1. SnIrS (P21/c): r2SCAN with spin–orbit coupling (remark: The undoped crystal's own electrons and holes change the coefficient by 10 μV/K or more up to 10¹⁹ per cm³ at 600 K and up to 10¹⁹ at 900 K, and the second set's often at heavier doping and lower temperature too. Those values hang on the gap, and on giving electrons and holes the same relaxation time. r2SCAN usually makes a gap too narrow. HSE06 gives these bands a gap of 0.70 eV) Seebeck coeff. (intrinsic, 3rd most conductive direction, 300 K) -202 μV/K, Seebeck coeff. (intrinsic, 3rd most conductive direction, 600 K) -140 μV/K, Seebeck coeff. (intrinsic, 3rd most conductive direction, 900 K) -119 μV/K
2. Ta2NiRuSn2 (I-42d): HSE06 with spin–orbit coupling a-axis Seebeck coefficient αa (undoped, T = 600 K) -199 μV/K, a-axis Seebeck coefficient αa (undoped, T = 900 K) -186 μV/K, Sc (undoped, 900 K) -27 μV/K